First-principles data

At the r2SCAN+rVV10 level, UY2Cs2Te6 (C2/m, monoclinic) shows a shortest U–Te bond length of 3.07 Å, a shortest Y–Te bond length of 3.09 Å and a shortest Cs–Te bond length of 3.79 Å.